| Formula | Symmetry | Case | Functional | Site-projected magnetic moment of the outermost O atoms [μ_B] | Site-projected magnetic moment of the outermost Ir atoms [μ_B] |
|---|---|---|---|---|---|
| IrO6PdSr2(31-1) surface | C2/m | outermost layer O, subsurface O, O and Sr2PdIr | r²SCAN | 0.11 | 0.89 |